{"compound": "SrNiRuO6", "space_group": "C2", "method": "r²SCAN+U", "spin splitting between the valence band edges [eV]": 0.69, "spin splitting between the conduction band edges [eV]": 0.42}